[r2SCAN+rVV10] Cs3Pb4Cl12 [Im-3]: hull distance = 63 meV/atom, cohesive energy = 3.26 eV/atom, DOS at the Fermi level = 0.17 per eV per atom, γ_band = 7.8 mJ/(mol K²), volumetric mass density = 4.04 g/cm³, formation energy E_f calculated with spin–orbit coupling (SOC) = -1.597 eV/atom
[r²SCAN] Sr₅Ga₂Sb [No. 140]: hull distance = 3 meV/atom, cohesive energy = 2.81 eV/atom, DOS at the Fermi level = 0.39 per eV per atom, γ_band = 7.28 mJ/(mol K²), volumetric mass density = 4.14 g/cm³, formation energy E_f calculated with spin–orbit coupling (SOC) = -0.660 eV/atom
[r²SCAN] ScCu5Zn7 [Imm2]: hull distance = 6 meV/atom, cohesive energy = 2.79 eV/atom, DOS at the Fermi level = 0.41 per eV per atom, γ_band = 12.5 mJ/(mol K²), volumetric mass density = 7.68 g/cm³
[r²SCAN] MgIrBi [No. 216]: hull distance = 79 meV/atom, cohesive energy = 3.90 eV/atom, DOS at the Fermi level = 0.65 per eV per atom, γ_band = 4.59 mJ/(mol K²), volumetric mass density = 10.81 g/cm³, formation energy E_f calculated with spin–orbit coupling (SOC) = -0.115 eV/atom
[r²SCAN] ScHf4N5 [R-3m]: hull distance = 22 meV/atom, cohesive energy = 7.32 eV/atom, DOS at the Fermi level = 0.28 per eV per atom, γ_band = 6.7 mJ/(mol K²), volumetric mass density = 11.93 g/cm³, formation energy E_f calculated with spin–orbit coupling (SOC) = -1.969 eV/atom
[r²SCAN] Hf₂ZrZn [No. 10]: hull distance = 34 meV/atom, cohesive energy = 5.10 eV/atom, DOS at the Fermi level = 0.57 per eV per atom, γ_band = 5.32 mJ/(mol K²), volumetric mass density = 10.43 g/cm³, formation energy E_f calculated with spin–orbit coupling (SOC) = -0.131 eV/atom
[PBEsol+DMFT] Hf3TiCN3 [P4mm]: Sommerfeld coefficient = 6.760 mJ/(mol K²)
[r²SCAN] HfSn₂GeO₈ [No. 35]: minimum optical phonon frequency ω_min at the Γ point (imaginary modes negative) = 102.8 cm⁻¹, mean linear thermal expansivity at room temperature = 3.500 ppm/K, overall Grueneisen parameter (T = 300 K) = 0.874, heat capacity at constant pressure (300 K) = 220.9 J/(mol K), S at 298.15 K = 204.5 J/(mol K)